Within r2SCAN with HSE06 band edges, an YGa2 contact on GaN (000-1) (remark: this method failed its lab check) is found to have an n-SBH of 0.47 eV and a p-SBH of 2.68 eV.
Within r2SCAN with HSE06 band edges, O vacancy in Sr2InTaO6 in P21/c (site 4e at 0.33 0.23 0.04, in the growth that favours it most) (remark: further charges may be stable) is found to have an E_form at the VBM (q = +2) of -4.49 eV, an E_form at the VBM (q = +1) of -1.35 eV and an E_form at the VBM (q = 0) of 1.88 eV.